Calculated properties

Crystal; Space group; Method; Result
zirconium triselenide; P2₁/m; rev-vdW-DF2; "unit cell volume (Z = 2) 190.5 Å³; volume per atom 23.82 Å³"
defect chalcopyrite zinc selenogallate; I4̄; DFT (r2SCAN); unit cell volume (Z = 2) 338.6 Å³